{"formula": "HfTaMo intermetallic", "sg": "Amm2", "xc": "r²SCAN", "resistivity times mean free path along worst axis [×10⁻¹⁶ Ω m²]": 47.7}